Simulation summary

TiFeCoGa [F-43m] by SevenNet-0 (machine-learned potential) -> enthalpy of formation -0.51 eV per atom